calcium iron silicide (CaFe₂Si₂) (I4/mmm) by revTPSS -> unit cell volume 148.7 Å³, number of formula units Z 2
nickel silver tin antimonide (Ni₃AgSn₂Sb) (Cm) by DFT-r2SCAN -> volume of the unit cell (Z = 2) 241.5 Å³